Task: estimate the r²SCAN+rVV10 result for In(001) on a HfSiS(001) substrate.
Answer: W_sep 0.448 J m⁻², minimum interfacial distance 2.95 Å and work function difference (In minus HfSiS) -0.698 eV